Simulation summary

According to r2SCAN+SOC, Na2Cu4S3 (space group C2/m, monoclinic) (remark: The undoped crystal's own electrons and holes change the coefficient by 10 μV/K or more up to 10¹⁹ per cm³ at 300 K, up to 10²⁰ at 600 K and up to 10²⁰ at 900 K, and the second set's often at heavier doping and lower temperature too. Those values hang on the gap, and on giving electrons and holes the same relaxation time. r2SCAN usually makes a gap too narrow. HSE06 gives these bands a gap of 0.78 eV) has an intrinsic conductivity per relaxation time σ/τ at 300 K along the least conductive axis of 0.054 ×10¹⁸ per Ω m s, an intrinsic conductivity per relaxation time σ/τ at 600 K along the least conductive axis of 0.39 ×10¹⁸ per Ω m s and an intrinsic conductivity per relaxation time σ/τ at 900 K along the least conductive axis of 0.79 ×10¹⁸ per Ω m s.
According to r2SCAN+U+SOC, 2H-barium nickel trioxide (space group P6_3/mmc, hexagonal) has a σa/τ (undoped, 900 K) of 0.00011 ×10¹⁸ per Ω m s and an undoped electrical conductivity over relaxation time along the c axis at 900 K of 0.00015 ×10¹⁸ per Ω m s.
According to HSE06+SOC, Ba2ZnBiAs (space group P2_1/m, monoclinic) has an intrinsic electrical conductivity divided by the relaxation time at 300 K of 3.3e-05 ×10¹⁸ per Ω m s, an intrinsic electrical conductivity divided by the relaxation time at 600 K of 0.026 ×10¹⁸ per Ω m s and an intrinsic electrical conductivity divided by the relaxation time at 900 K of 0.30 ×10¹⁸ per Ω m s.
According to r2SCAN+SOC, LaPdSb (space group P6_3/mmc, hexagonal) (remark: The undoped crystal's own electrons and holes change the coefficient by 10 μV/K or more up to 10²⁰ per cm³ at 300 K, up to 10²⁰ at 600 K and up to 10²⁰ at 900 K, and the second set's often at heavier doping and lower temperature too. Those values, of which some even have their sign reversed, hang on the overlap, and on giving electrons and holes the same relaxation time) has a σa/τ (undoped, 300 K) of 32 ×10¹⁸ per Ω m s, a σa/τ (undoped, 600 K) of 43 ×10¹⁸ per Ω m s, a σa/τ (undoped, 900 K) of 54 ×10¹⁸ per Ω m s, an undoped electrical conductivity over relaxation time along the c axis at 300 K of 8.2 ×10¹⁸ per Ω m s, an undoped electrical conductivity over relaxation time along the c axis at 600 K of 12 ×10¹⁸ per Ω m s and an undoped electrical conductivity over relaxation time along the c axis at 900 K of 16 ×10¹⁸ per Ω m s.
At the r2SCAN+SOC level, Hg2ZnS3 (space group P3m1, trigonal) (remark: The undoped crystal's own electrons and holes change the coefficient by 10 μV/K or more up to 10¹⁹ per cm³ at 600 K and up to 10¹⁹ at 900 K, and the second set's often at heavier doping and lower temperature too. Those values, of which some even have their sign reversed, hang on the gap, and on giving electrons and holes the same relaxation time. r2SCAN usually makes a gap too narrow. HSE06 gives these bands a gap of 0.97 eV) shows a σa/τ (undoped, 300 K) of 0.0021 ×10¹⁸ per Ω m s, a σa/τ (undoped, 600 K) of 0.16 ×10¹⁸ per Ω m s, a σa/τ (undoped, 900 K) of 0.78 ×10¹⁸ per Ω m s, an undoped electrical conductivity over relaxation time along the c axis at 300 K of 0.0016 ×10¹⁸ per Ω m s, an undoped electrical conductivity over relaxation time along the c axis at 600 K of 0.13 ×10¹⁸ per Ω m s and an undoped electrical conductivity over relaxation time along the c axis at 900 K of 0.64 ×10¹⁸ per Ω m s.
According to HSE06+SOC, Rb2Au3Tl (space group Pmma, orthorhombic) has a σa/τ (undoped, 300 K) of 66 ×10¹⁸ per Ω m s, a σa/τ (undoped, 600 K) of 67 ×10¹⁸ per Ω m s, a σa/τ (undoped, 900 K) of 70 ×10¹⁸ per Ω m s, an intrinsic σ/τ along b at 300 K of 52 ×10¹⁸ per Ω m s, an intrinsic σ/τ along b at 600 K of 54 ×10¹⁸ per Ω m s and an intrinsic σ/τ along b at 900 K of 57 ×10¹⁸ per Ω m s.
At the HSE06+SOC level, Ca2Mg2As2O (space group I4/mmm) shows an intrinsic electrical conductivity divided by the relaxation time at 900 K of 0.00026 ×10¹⁸ per Ω m s.
At the r2SCAN+SOC level, Hf2Ni2GaSb (space group I-42d) (remark: The undoped crystal's own electrons and holes change the coefficient by 10 μV/K or more up to 10¹⁹ per cm³ at 600 K and up to 10²⁰ at 900 K, and the second set's often at heavier doping and lower temperature too. Those values, of which some even have their sign reversed, hang on the gap, and on giving electrons and holes the same relaxation time. HSE06 gives these bands a gap of 0.50 eV) shows an intrinsic electrical conductivity divided by the relaxation time at 300 K of 0.00011 ×10¹⁸ per Ω m s, an intrinsic electrical conductivity divided by the relaxation time at 600 K of 0.063 ×10¹⁸ per Ω m s and an intrinsic electrical conductivity divided by the relaxation time at 900 K of 0.70 ×10¹⁸ per Ω m s.
At the r2SCAN+SOC level, Au2TeS (space group Cm, monoclinic) (remark: The undoped crystal's own electrons and holes change the coefficient by 10 μV/K or more up to 10²⁰ per cm³ at 300 K, up to 10²¹ at 600 K and up to 10²¹ at 900 K, and the second set's often at heavier doping and lower temperature too. Those values, of which some even have their sign reversed, hang on the overlap, and on giving electrons and holes the same relaxation time. r2SCAN can close a real gap. HSE06 gives these bands no gap) shows an intrinsic conductivity per relaxation time σ/τ at 300 K along the least conductive axis of 7.7 ×10¹⁸ per Ω m s, an intrinsic conductivity per relaxation time σ/τ at 600 K along the least conductive axis of 9.1 ×10¹⁸ per Ω m s and an intrinsic conductivity per relaxation time σ/τ at 900 K along the least conductive axis of 11 ×10¹⁸ per Ω m s.
At the r2SCAN+SOC level, Te3Se4 (space group C2/m, monoclinic) (remark: The undoped crystal's own electrons and holes change the coefficient by 10 μV/K or more up to 10²¹ per cm³ at 300 K, up to 10²¹ at 600 K and up to 10²¹ at 900 K, and the second set's often at heavier doping and lower temperature too. Those values, of which some even have their sign reversed, hang on the overlap, and on giving electrons and holes the same relaxation time. r2SCAN can close a real gap. HSE06 gives these bands no gap) shows a relaxation-time-normalized electrical conductivity of the undoped crystal along its most conductive axis at 300 K of 140 ×10¹⁸ per Ω m s, a relaxation-time-normalized electrical conductivity of the undoped crystal along its most conductive axis at 600 K of 130 ×10¹⁸ per Ω m s, a relaxation-time-normalized electrical conductivity of the undoped crystal along its most conductive axis at 900 K of 130 ×10¹⁸ per Ω m s, an undoped σ/τ along the second-best conducting axis at 300 K of 78 ×10¹⁸ per Ω m s, an undoped σ/τ along the second-best conducting axis at 600 K of 76 ×10¹⁸ per Ω m s and an undoped σ/τ along the second-best conducting axis at 900 K of 73 ×10¹⁸ per Ω m s.
According to r2SCAN+SOC, FeGeS (space group P21/c) (remark: The undoped crystal's own electrons and holes change the coefficient by 10 μV/K or more up to 10¹⁹ per cm³ at 600 K and up to 10²⁰ at 900 K, and the second set's often at heavier doping and lower temperature too. Those values, of which some even have their sign reversed, hang on the gap, and on giving electrons and holes the same relaxation time. r2SCAN usually makes a gap too narrow) has a relaxation-time-normalized electrical conductivity of the undoped crystal along its most conductive axis at 300 K of 0.00031 ×10¹⁸ per Ω m s, a relaxation-time-normalized electrical conductivity of the undoped crystal along its most conductive axis at 600 K of 0.12 ×10¹⁸ per Ω m s, a relaxation-time-normalized electrical conductivity of the undoped crystal along its most conductive axis at 900 K of 1.1 ×10¹⁸ per Ω m s, an undoped σ/τ along the second-best conducting axis at 300 K of 0.00026 ×10¹⁸ per Ω m s, an undoped σ/τ along the second-best conducting axis at 600 K of 0.12 ×10¹⁸ per Ω m s and an undoped σ/τ along the second-best conducting axis at 900 K of 1.0 ×10¹⁸ per Ω m s.
According to r2SCAN+SOC, YSbSe3 (space group P2_1/m, monoclinic) (remark: The undoped crystal's own electrons and holes change the coefficient by 10 μV/K or more up to 10¹⁸ per cm³ at 900 K, and the second set's often at heavier doping and lower temperature too. Those values hang on the gap, and on giving electrons and holes the same relaxation time. r2SCAN usually makes a gap too narrow. HSE06 gives these bands a gap of 1.27 eV) has an intrinsic electrical conductivity divided by the relaxation time at 600 K of 0.00031 ×10¹⁸ per Ω m s and an intrinsic electrical conductivity divided by the relaxation time at 900 K of 0.014 ×10¹⁸ per Ω m s.
At the HSE06+SOC level, CuPt-ordered Ga2AsP shows a σa/τ (undoped, 900 K) of 0.00012 ×10¹⁸ per Ω m s and an undoped electrical conductivity over relaxation time along the c axis at 900 K of 6.9e-05 ×10¹⁸ per Ω m s.
According to HSE06+SOC, stannite Ag2CdGeSe4 (space group I-42m, tetragonal) has a σa/τ (undoped, 600 K) of 0.0012 ×10¹⁸ per Ω m s, a σa/τ (undoped, 900 K) of 0.035 ×10¹⁸ per Ω m s, an undoped electrical conductivity over relaxation time along the c axis at 600 K of 0.0011 ×10¹⁸ per Ω m s and an undoped electrical conductivity over relaxation time along the c axis at 900 K of 0.032 ×10¹⁸ per Ω m s.
At the r2SCAN+SOC level, CdInSbSe (space group R3m) (remark: The undoped crystal's own electrons and holes change the coefficient by 10 μV/K or more up to 10¹⁸ per cm³ at 300 K, up to 10¹⁹ at 600 K and up to 10²⁰ at 900 K, and the second set's often at heavier doping and lower temperature too. Those values, of which some even have their sign reversed, hang on the gap, and on giving electrons and holes the same relaxation time. r2SCAN usually makes a gap too narrow. HSE06 gives these bands a gap of 0.18 eV) shows a σa/τ (undoped, 300 K) of 0.49 ×10¹⁸ per Ω m s, a σa/τ (undoped, 600 K) of 1.4 ×10¹⁸ per Ω m s, a σa/τ (undoped, 900 K) of 2.5 ×10¹⁸ per Ω m s, an undoped electrical conductivity over relaxation time along the c axis at 300 K of 0.20 ×10¹⁸ per Ω m s, an undoped electrical conductivity over relaxation time along the c axis at 600 K of 0.80 ×10¹⁸ per Ω m s and an undoped electrical conductivity over relaxation time along the c axis at 900 K of 1.7 ×10¹⁸ per Ω m s.
At the HSE06+SOC level, LaSe2 (space group P21/c) shows a relaxation-time-normalized electrical conductivity of the undoped crystal along its most conductive axis at 600 K of 0.024 ×10¹⁸ per Ω m s, a relaxation-time-normalized electrical conductivity of the undoped crystal along its most conductive axis at 900 K of 0.34 ×10¹⁸ per Ω m s, an undoped σ/τ along the second-best conducting axis at 600 K of 0.016 ×10¹⁸ per Ω m s, an undoped σ/τ along the second-best conducting axis at 900 K of 0.23 ×10¹⁸ per Ω m s, an intrinsic conductivity per relaxation time σ/τ at 600 K along the least conductive axis of 0.0042 ×10¹⁸ per Ω m s and an intrinsic conductivity per relaxation time σ/τ at 900 K along the least conductive axis of 0.059 ×10¹⁸ per Ω m s.